We ran r²SCAN+U on V8O15 [P-1] and found that its net moment is 10.00 μB per formula unit.